Computed values

Cu3SbSe3 (Pnma), Co on Cu's site, site 4c at 0.21 0.25 0.05 by r2SCAN with HSE06 band edges → 0–0 transition energy for hole capture starting from charge state -1 1.05 eV, reorganization energy for hole capture by the q = -1 defect 0.24 eV, mean energy of the phonons coupled to hole capture by a centre of charge -1 20 meV, lower limit of the Huang-Rhys parameter for hole capture at q = -1 11.8, classical barrier ΔE_b for non-radiative hole capture in the -1 charge state 0.70 eV, emission peak energy for radiative hole capture in charge state -1 0.81 eV
cristobalite-type boron arsenate (I-4), As_i center by r2SCAN with HSE06 band edges → E_ZPL (electron capture, initial charge +1) 3.45 eV, reorganization energy for electron capture by the q = +1 defect 2.13 eV, photoluminescence peak energy for radiative recombination of a conduction-band electron with the defect in charge state +1 1.32 eV, 300 K emission peak width (FWHM) for capture of a CBM electron by the +1 charge state 0.86 eV
InAlN2 (I-42d), interstitial N by r2SCAN with HSE06 band edges (remark: further charges may be stable) → E_ZPL (electron capture, initial charge +2) 1.78 eV, reorganization energy for electron capture by the q = +2 defect 0.70 eV, average phonon energy for electron capture in charge state +2 125 meV, lower bound on the electron–phonon coupling strength (Huang–Rhys S) for electron capture at defect charge +2 5.6, classical ΔE_b for nonradiative electron capture at charge +2 0.41 eV, photoluminescence peak energy for radiative recombination of a conduction-band electron with the defect in charge state +2 1.08 eV
orthorhombic Ba3Sr4O7 (Immm), v_Sr center, site 4i at 0 0 0.43 by r2SCAN with HSE06 band edges (remark: further charges may be stable) → E_ZPL (electron capture, initial charge -1) 3.19 eV, reorganization energy for electron capture by the q = -1 defect 0.76 eV, average phonon energy for electron capture in charge state -1 41 meV, lower bound on the electron–phonon coupling strength (Huang–Rhys S) for electron capture at defect charge -1 18.4, classical ΔE_b for nonradiative electron capture at charge -1 1.96 eV, photoluminescence peak energy for radiative recombination of a conduction-band electron with the defect in charge state -1 2.43 eV
rock-salt magnesium oxide, Na_Mg center by DD-RSH-CAM (remark: further charges may be stable) → E_ZPL (electron capture, initial charge 0) 6.76 eV, reorganization energy for electron capture by the q = 0 defect 1.56 eV, average phonon energy for electron capture in charge state 0 67 meV, lower bound on the electron–phonon coupling strength (Huang–Rhys S) for electron capture at defect charge 0 23.5, photoluminescence peak energy for radiative recombination of a conduction-band electron with the defect in charge state 0 5.20 eV
tetragonal MgZnSn2As4 (I-4), O_As center by r2SCAN+rVV10 with HSE06 band edges (remark: further charges may be stable) → 0–0 transition energy for hole capture starting from charge state -1 0.55 eV, reorganization energy for hole capture by the q = -1 defect 0.25 eV, mean energy of the phonons coupled to hole capture by a centre of charge -1 14 meV, lower limit of the Huang-Rhys parameter for hole capture at q = -1 17.1, classical barrier ΔE_b for non-radiative hole capture in the -1 charge state 0.09 eV, emission peak energy for radiative hole capture in charge state -1 0.30 eV
Bi3InMo2O12 (C2/c), Mo on In's site by r2SCAN with HSE06 band edges → 0–0 transition energy for hole capture starting from charge state +2 2.40 eV, reorganization energy for hole capture by the q = +2 defect 1.11 eV, mean energy of the phonons coupled to hole capture by a centre of charge +2 58 meV, classical barrier ΔE_b for non-radiative hole capture in the +2 charge state 0.37 eV, emission peak energy for radiative hole capture in charge state +2 1.29 eV, luminescence band width at 300 K for capture of a hole by the defect with charge +2 0.67 eV
monoclinic Ba2TiO4 (barium orthotitanate) (P2_1/c), Ba_i center by HSE06 (remark: further charges may be stable) → 0–0 transition energy for hole capture starting from charge state +1 4.69 eV, reorganization energy for hole capture by the q = +1 defect 1.10 eV, mean energy of the phonons coupled to hole capture by a centre of charge +1 65 meV, lower limit of the Huang-Rhys parameter for hole capture at q = +1 16.8, classical barrier ΔE_b for non-radiative hole capture in the +1 charge state 2.92 eV, emission peak energy for radiative hole capture in charge state +1 3.59 eV